Calculations on Al2RhLi (Fm-3m, No. 225) with DFT-PBEsol yield a min. optical phonon freq. at Γ (imag. as negative) of 215.7 1/cm, a directionally averaged linear coefficient of thermal expansion (CTE) at 300 K of 11.47 ppm/°C, a Grüneisen constant γ at 300 K of 1.653, a constant-pressure heat capacity at 300 K of 87.96 J/(mol K) and a 298.15 K entropy of 94.68 J/(mol K).
Calculations on BAlP2 (P-4m2) with PET-OMAD-S (machine-learned potential) yield a min. optical phonon freq. at Γ (imag. as negative) of 168.3 1/cm, a directionally averaged linear coefficient of thermal expansion (CTE) at 300 K of 4.025 ppm/°C, a linear thermal expansion coefficient perpendicular to the c axis at 300 K of 8.089 ppm/°C, a linear expansion coefficient α∥c at 300 K of -4.103 ppm/°C, a Grüneisen constant γ at 300 K of 0.675 and a constant-pressure heat capacity at 300 K of 74.80 J/(mol K).
Calculations on Zr2HfN3 (I4/mmm, No. 139) with PET-OMAD-S (machine-learned potential) yield a min. optical phonon freq. at Γ (imag. as negative) of 136.6 1/cm, a directionally averaged linear coefficient of thermal expansion (CTE) at 300 K of 6.708 ppm/°C, a Grüneisen constant γ at 300 K of 1.834, a constant-pressure heat capacity at 300 K of 118.50 J/(mol K) and a 298.15 K entropy of 121.38 J/(mol K).
With DFT-PBEsol, we obtain for hcp Re (P63/mmc) a min. optical phonon freq. at Γ (imag. as negative) of 83.27 1/cm, a directionally averaged linear coefficient of thermal expansion (CTE) at 300 K of 5.524 ppm/°C, a linear thermal expansion coefficient perpendicular to the c axis at 300 K of 5.834 ppm/°C, a linear expansion coefficient α∥c at 300 K of 4.902 ppm/°C, a Grüneisen constant γ at 300 K of 2.377 and a constant-pressure heat capacity at 300 K of 24.83 J/(mol K). In the lab, it shows a linear thermal expansion coefficient of 6.7 10⁻⁶/K (hcp), a linear thermal expansion coefficient of 6.7 10⁻⁶/K (hcp (A3), in the basal plane, 293 to 773 K), a linear thermal expansion coefficient of 6.25 10⁻⁶/K (along c, 293 to 1200 K), a Grüneisen parameter of 2.44 and a heat capacity of 25.48 J/(mol K) (298 K).